{"formula": "Ba2FN", "sg": "R-3m, no. 166", "xc": "r2SCAN", "average Ba vibrational frequency ωav [cm⁻¹]": 90, "average N vibrational frequency ωav [cm⁻¹]": 247, "average F vibrational frequency ωav [cm⁻¹]": 138}
{"formula": "Cu2HgS3SiTe", "sg": "Cm, no. 8", "xc": "r2SCAN", "average Cu vibrational frequency ωav [cm⁻¹]": 109, "average Hg vibrational frequency ωav [cm⁻¹]": 57, "average Si vibrational frequency ωav [cm⁻¹]": 356, "average Te vibrational frequency ωav [cm⁻¹]": 125, "average S vibrational frequency ωav [cm⁻¹]": 259}
{"formula": "erbium orthochromite (ErCrO3)", "sg": "Pnma, no. 62", "xc": "r2SCAN+U", "average Er vibrational frequency ωav [cm⁻¹]": 135, "average Cr vibrational frequency ωav [cm⁻¹]": 333, "average O vibrational frequency ωav [cm⁻¹]": 457}
{"formula": "SrB2S4", "sg": "P21/c", "xc": "r2SCAN", "average Sr vibrational frequency ωav [cm⁻¹]": 98, "average B vibrational frequency ωav [cm⁻¹]": 599, "average S vibrational frequency ωav [cm⁻¹]": 284}
{"formula": "wurtzite GeSi", "sg": "P63mc", "xc": "r2SCAN", "average Ge vibrational frequency ωav [cm⁻¹]": 190, "average Si vibrational frequency ωav [cm⁻¹]": 337}
{"formula": "Cd2SeTe2Zn", "sg": "Cmc2_1, no. 36", "xc": "r2SCAN+rVV10", "average Cd vibrational frequency ωav [cm⁻¹]": 96, "average Zn vibrational frequency ωav [cm⁻¹]": 139, "average Te vibrational frequency ωav [cm⁻¹]": 111, "average Se vibrational frequency ωav [cm⁻¹]": 151}
{"formula": "Cu4Sc3Si4", "sg": "Immm, no. 71", "xc": "r2SCAN", "average Sc vibrational frequency ωav [cm⁻¹]": 213, "average Cu vibrational frequency ωav [cm⁻¹]": 163, "average Si vibrational frequency ωav [cm⁻¹]": 307}
{"formula": "brownmillerite Fe2O5Sr2", "sg": "Ima2, no. 46", "xc": "r2SCAN+U", "average Sr vibrational frequency ωav [cm⁻¹]": 145, "average Fe vibrational frequency ωav [cm⁻¹]": 254, "average O vibrational frequency ωav [cm⁻¹]": 385}
{"formula": "MnSSeZn", "sg": "R3m, no. 160", "xc": "r2SCAN", "average Zn vibrational frequency ωav [cm⁻¹]": 147, "average Mn vibrational frequency ωav [cm⁻¹]": 161, "average Se vibrational frequency ωav [cm⁻¹]": 156, "average S vibrational frequency ωav [cm⁻¹]": 248}
{"formula": "O10P2SrV2", "sg": "Fdd2, no. 43", "xc": "r2SCAN+U", "average Sr vibrational frequency ωav [cm⁻¹]": 136, "average V vibrational frequency ωav [cm⁻¹]": 319, "average P vibrational frequency ωav [cm⁻¹]": 642, "average O vibrational frequency ωav [cm⁻¹]": 506}
{"formula": "Ga3N4Sc", "sg": "Cm, no. 8", "xc": "r2SCAN", "average Sc vibrational frequency ωav [cm⁻¹]": 311, "average Ga vibrational frequency ωav [cm⁻¹]": 228, "average N vibrational frequency ωav [cm⁻¹]": 558}
{"formula": "Bi2NbRh2Y", "sg": "Pmn2_1, no. 31", "xc": "r2SCAN", "average Y vibrational frequency ωav [cm⁻¹]": 158, "average Nb vibrational frequency ωav [cm⁻¹]": 171, "average Rh vibrational frequency ωav [cm⁻¹]": 156, "average Bi vibrational frequency ωav [cm⁻¹]": 106}